{"formula": "AgZn3InS5", "sg": "P1, no. 1", "xc": "DFT (r2SCAN)", "bulk modulus B_0 [GPa]": 70}
{"formula": "Mn2Co3Si", "sg": "Cmmm, no. 65", "case": "(1 0 0) face", "xc": "DFT (r2SCAN)", "surface energy [J m⁻²]": 2.3}
{"formula": "LiPbUS4", "sg": "Imma, no. 74", "xc": "hybrid DFT (HSE06)", "calculated band-gap energy [eV]": 1.6}
{"formula": "C30H18", "sg": "P21/c", "xc": "MS1", "remark": "doubtful", "effective mass of electrons [m_0]": 2.67}
{"formula": "Ca2RhSi", "sg": "R3m", "xc": "r²SCAN+rVV10", "small-sphere absorption in water over the 400–700 nm range [μm²/μm³]": 35, "small-sphere absorption in water over the 700–1350 nm range [μm²/μm³]": 9.4}
{"formula": "Mg2ZnSn2", "sg": "Ibam, no. 72", "xc": "DFT (r2SCAN)", "V_zz at the Mg nucleus [×10²¹ V/m²]": -0.18, "EFG asymmetry parameter η at the Mg site": 0.36, "Mg quadrupolar coupling magnitude [MHz]": 0.847, "highest nuclear quadrupole resonance frequency of magnesium [MHz]": 0.248, "V_zz at the Zn nucleus [×10²¹ V/m²]": 0.96, "EFG asymmetry parameter η at the Zn site": 0.42}
{"formula": "Sr4MnTi3O12", "sg": "Im-3m, no. 229", "xc": "r²SCAN+U", "maximum atomic magnetic moment μ_max [Bohr magnetons]": 2.58, "magnetic polarization J [T]": 0.00, "energy change from FM to the most stable non-FM ordering [meV per magnetic atom]": -3}
{"formula": "Ag2AuAlF6", "sg": "C2/m", "xc": "DFT (r2SCAN)", "low-frequency dielectric constant": 7}